Computed values

[r²SCAN] CaGaSbO5 (space group C2/c): hole effective mass at 11° from the normal to the ab plane = 1.6 mₑ, b-axis hole effective mass = 4.1 mₑ, mh* (11° from a) = 6.4 mₑ
[r²SCAN+rVV10] Cs4P3 (space group Cmcm): net magnetic moment μ = 0.00 μB/atom
[r²SCAN] LiHgPdF6 (space group P42nm): absolute local spin moment on Pd including SOC = 0.62 Bohr magnetons, net spin magnetic moment including spin–orbit interaction = 1.00 μB per formula unit
[r²SCAN] Fe4Rh3Pd2 (space group C2/m): formation energy per atom = -0.11 eV/atom
[PBEsol] Au2Na4PSb (space group Amm2): formation energy per atom = -0.43 eV/atom
[r²SCAN+U] MgMn3O7 (space group R-3): density-of-states mass of conduction electrons = 3.4 mₑ, effective density of states at the conduction band edge at 300 K = 1.6e+20 per cm³, separation between the lowest conduction band and the next one of the same spin = 0.03 eV, energy separation to the opposite-spin conduction band minimum = 0.50 eV, mh* = 5.9 mₑ, effective hole mass for density of states calculations = 6.1 mₑ
[r²SCAN with HSE06 band edges] GaLiO8W2 (space group P2/c), interstitial H (remark: further charges may be stable): FWHM at 300 K of the luminescence from hole capture by a centre of charge 0 = 0.70 eV
[r²SCAN+U shifted to the HSE06 gap] F12K2NiPd3 (space group P1): calculated onset energy in excess of the band gap Eg = 0.15 eV, photon energy at which the direct absorption coefficient reaches 10 μm⁻¹ = 2.96 eV, α_direct at λ = 589 nm = 0.00 per μm, ideal solar conversion efficiency of a 0.5 micron thick PV cell without phonon-assisted absorption = 12.5 %
[HSE06+D3] Cl3Ge (space group R-3): threshold energy for strong absorption (10 per micrometer) = 4.971 eV, optical reflectivity at a wavelength of 589 nm = 6.678 %, optical constant n at 589 nm = 1.697, extinction coefficient κ (λ = 589 nm) = 0.000, optical constant n at 193 nm = 2.161, extinction coefficient κ (λ = 193 nm) = 0.086
[PBEsol] O4SbSc (space group Cmmm), +0.8% uniaxial strain along [010]: min. optical phonon freq. at Γ (imag. as negative) = 114.7 cm⁻¹, average κL at 300 K = 29.08 W/m·K, mean κ_lat of the monoisotopic crystal at T = 300 K = 29.22 W/m·K
[r²SCAN with HSE06 band edges] La3O6Y (space group R-3), interstitial O, in the growth that favours it most: E_f(q = +2, EF = E_VBM) = 1.67 eV, E_f(q = +1, EF = E_VBM) = 1.49 eV, E_f(q = 0, EF = E_VBM) = 1.48 eV, E_f(q = -1, EF = E_VBM) = 3.94 eV, E_f(q = -2, EF = E_VBM) = 5.47 eV
[r²SCAN] (201)-oriented Au2In7NaRh2 surface (space group Cmm2): Ead (intact CO2, r2SCAN) = -0.58 eV
[r²SCAN] (001)-oriented Ag2Mg2O6Se surface (space group C2/m), outermost layer half a layer of Ag, subsurface 3 O, from the bulk band edges: VBM depth below vacuum = 3.38 eV
[r²SCAN+rVV10] TlGaSnSe3 (space group Cmcm): ε2^inter(3 eV) = 12, ε2^inter(5 eV) = 8.2
[r²SCAN] BaCu2LaSi2 (space group P-3m1): ε2^inter(3 eV) = 8.8, ε2^inter(5 eV) = 7.0
[LDA] AgSbSn (space group F-43m), +1.5% uniaxial strain along [001] (remark: without LO-TO splitting): ω_max(Γ) = 117 cm⁻¹